Computed values

BaCrTeO₆ (space group #5)
functional: r2SCAN, with HSE06's ε∞
max. k_t²: 1.6 %
maximum longitudinal piezoelectric voltage coefficient: 108.4 mV m/N
maximum energy harvesting figure of merit e31,f²/ε: 6.2 GPa
maximum thickness-shear mode (TSM) coupling k²: 11.3 %